Mo₂O₃ (space group Ia3̄, cubic) by r2SCAN+U → unit cell volume (80 atoms) 994.4 Å³
NbS₄W (space group P6̄m2, hexagonal) by rVV10 → unit cell volume (Z = 1) 115.8 Å³
Br₂S₂ (space group Aea2, orthorhombic) by r2SCAN+rVV10 → unit cell volume (16 atoms) 456.8 Å³, volume per atom 28.55 Å³
ordered Rb₀.₁₂₅Li₀.₈₇₅Ge (space group P6₃mc, hexagonal) by r2SCAN → unit cell volume (64 atoms) 1341 Å³
Sc2Se3 (space group Ia-3) by r2SCAN+rVV10 → unit cell volume 1950 Å³, number of formula units Z 16
HfNiIr (space group Pnma) by r2SCAN → unit cell volume (Z = 4) 181.1 Å³, volume per atom 15.09 Å³
ordered BiGa₀.₅In₀.₅Se₃ (space group P6̄m2, hexagonal) by PBE → unit cell volume (10 atoms) 297.2 Å³, volume per atom 29.72 Å³
Fe₂Ge (space group I4/mmm, tetragonal) by r2SCAN → unit cell volume (Z = 2) 76.22 Å³, volume per atom 12.70 Å³
PdSc₂Te₂ (space group I4/mmm, tetragonal) by r2SCAN+rVV10 → unit cell volume (Z = 2) 239.4 Å³
tetragonal NdO₄V by PBE+U → unit cell volume 356.9 Å³, number of formula units Z 4
Ru₅Ta₂V (space group Pbam, orthorhombic) by PET-OMat-S (machine-learned potential) → unit cell volume 237.8 Å³, number of formula units Z 2
RhIrSn (space group Pnma) by r2SCAN → unit cell volume (12 atoms) 190.7 Å³, volume per atom 15.89 Å³
Sr2CoMnSi2O10 (space group P-1) by r2SCAN → unit cell volume (16 atoms) 185.0 Å³, volume per atom 11.56 Å³
Co₅KSe₈ (space group C2/m, monoclinic) by r2SCAN → unit cell volume (28 atoms) 526.4 Å³
cotunnite-type CaH₂ by BLYP → unit cell volume 146.5 Å³, number of atoms in the cell 12
SSeTe₂Zr₂ (space group P3m1, trigonal) by rVV10 → unit cell volume 166.6 Å³, number of formula units Z 1